At the PBE0 level, rhombohedral TiF3 (R-3c) shows a Ti spin magnetic moment m_s of 0.71 Bohr magnetons.
According to DFT-HSE06, hexagonal Ti5Si3 has a Ti spin magnetic moment m_s of 0.00 Bohr magnetons.